With LDA, we obtain for GaAl2PAs2 (I-4m2) a unit cell volume of 258.8 Å³ and a number of atoms in the cell of 12.

With PBEsol, we obtain for TiS3 (P21/m) a unit cell volume (Z = 2) of 145.2 Å³.

With r²SCAN, we obtain for LaAu3In2 intermetallic (P63/mmc) a unit cell volume of 270.7 Å³, a number of formula units Z of 2 and a volume per atom of 22.56 Å³.

Calculations on Mg4Zr2SnSiN8 (P1) with PBE yield a unit cell volume of 214.4 Å³, a number of formula units Z of 1 and a volume per atom of 13.40 Å³.

With PBEsol, we obtain for gallium aluminum nitride (GaAl2N3) (P3m1) a unit cell volume of 129.2 Å³, a number of formula units Z of 2 and a volume per atom of 10.76 Å³.

Calculations on Al8As3P5 (Amm2) with PBEsol yield a unit cell volume of 682.2 Å³ and a number of formula units Z of 2.

With HSE06, we obtain for Cd4Mg2Se5Te (Cm) a unit cell volume (Z = 2) of 701.3 Å³.

With PBEsol, we obtain for rock-salt CdTe (Fm-3m) a unit cell volume of 216.7 Å³ and a number of atoms in the cell of 8.

Calculations on C5Si3 (P3m1) with rev-vdW-DF2 yield a unit cell volume of 75.34 Å³ and a number of atoms in the cell of 8.

Calculations on HfPd2In intermetallic (P4/mmm) with PBEsol yield a unit cell volume of 70.95 Å³, a number of atoms in the cell of 4 and a volume per atom of 17.74 Å³.

Calculations on SiS2 (P6222) with PBEsol yield a unit cell volume (Z = 3) of 234.4 Å³.

With HISS, we obtain for As8Ge4MgZn3 (P1) a unit cell volume of 365.5 Å³ and a number of formula units Z of 1.

Calculations on GeNiRuSi (P21) with PBE yield a unit cell volume (8 atoms) of 104.5 Å³.

Calculations on PdAg5 intermetallic (Cmmm) with r²SCAN yield a unit cell volume (12 atoms) of 202.3 Å³.

With SevenNet-l3i5 (machine-learned potential), we obtain for Zr3Ga5 intermetallic (Pmmm) (remark: doubtful: it relaxed to a cell whose proportions differ from the given one's by over 8%) a unit cell volume of 147.1 Å³ and a number of formula units Z of 1.

With PBEsol, we obtain for zirconium niobium phosphide (ZrNbP) (I4/mmm) a unit cell volume of 201.9 Å³ and a number of formula units Z of 4.

With PET-OMAD-S (machine-learned potential), we obtain for ordered InP0.5Sb0.5 (I-42d) a unit cell volume (16 atoms) of 472.6 Å³.

Calculations on Na4SeO5 (P-1) with r²SCAN yield a unit cell volume (40 atoms) of 483.2 Å³.

With MACE-MPA-0 (machine-learned potential), we obtain for magnesium tin sulfide (MgSnS2) (P4/mmm) a unit cell volume (4 atoms) of 87.41 Å³ and a volume per atom of 21.85 Å³.

With HSEsol, we obtain for Ag3VO4 (C2/c) a unit cell volume of 457.0 Å³ and a number of formula units Z of 4.

With r2SCANh, we obtain for BH5Mg (P3m1) a unit cell volume of 62.58 Å³ and a number of formula units Z of 1.

With LDA, we obtain for IrRhAg2 intermetallic (P3m1) a unit cell volume of 59.04 Å³, a number of atoms in the cell of 4 and a volume per atom of 14.76 Å³.

With r²SCAN, we obtain for magnesium tantalum nitride (MgTaN2) (I41/amd) a unit cell volume (16 atoms) of 162.6 Å³.

Calculations on lanthanum vanadium carbide (La2V2C3) (C2/m) with SevenNet-l3i5 (machine-learned potential) yield a unit cell volume (14 atoms) of 227.0 Å³.

With r2SCAN+rVV10, we obtain for TiNi8InGa6 (P4/mmm) a unit cell volume (16 atoms) of 197.8 Å³.

Calculations on tungsten chromium oxide (WCrO6) (P4/mmm) with PBEsol yield a unit cell volume (8 atoms) of 102.4 Å³.

Calculations on Ge2S3Sn (Pmmn) with PET-OMAD-S (machine-learned potential) yield a unit cell volume (12 atoms) of 252.5 Å³ and a volume per atom of 21.05 Å³.

With r²SCAN, we obtain for CuHg2BSe4 (C2) a unit cell volume (16 atoms) of 360.0 Å³.

With SevenNet-0 (machine-learned potential), we obtain for MgCd3O4 (P3m1) a unit cell volume of 126.6 Å³, a number of formula units Z of 1 and a volume per atom of 15.82 Å³.

Calculations on AlF7Hg3O (Cm) with r2SCAN+D4 yield a unit cell volume of 331.2 Å³, a number of formula units Z of 2 and a volume per atom of 13.80 Å³.

With r2SCAN+rVV10, we obtain for HgSeTeTl2 (P21/m) a unit cell volume (10 atoms) of 310.6 Å³ and a volume per atom of 31.06 Å³.

With r²SCAN, we obtain for magnesium beryllium mercury telluride (MgBe2HgTe4) (P-42m) a unit cell volume of 225.4 Å³ and a number of formula units Z of 1.